Simulation summary

Crystal; Space group; System; Theory; Remark; Result
CaAuZn; Pnma, no. 62; -; HSE06; -; theoretical bandgap energy 0.0 eV
CaIn₂Sn; P4/mmm, no. 123; -; r2SCAN; -; bulk modulus B0 45 GPa
In5Ga5Bi; P-6m2; -; r2SCAN; -; "interband contribution to ε2 at 3 eV 10; interband contribution to ε2 at 5 eV 1.9"
rutile GeO2; P42/mnm; Al on Ge's site; DD-RSH-CAM; further charges may be stable; "acceptor level (0/-1) above Ev 1.49 eV; acceptor level (0/-1) below Ec 3.71 eV"
Na2O2; Immm; -; r2SCAN; -; magnetic moment per atom 0.0 μB/atom
Ni₂Pt₄Cu₅; P2/m, no. 10; -; r2SCAN; -; theoretical bandgap energy 0.0 eV
Ag₃Zr₂F₁₄; P1̄, no. 2; -; r2SCAN; -; "minimum zirconium–fluorine bond distance d_min 1.95 Å; minimum silver–fluorine bond distance d_min 2.02 Å"
Cs₃RbTl₂F₉; P3̄m1, no. 164; -; r2SCAN; -; "optical reflectivity R at 450 nm 3 %; optical reflectivity R at 550 nm 4 %; optical reflectivity R at 633 nm 4 %; optical reflectivity R at 650 nm 4 %"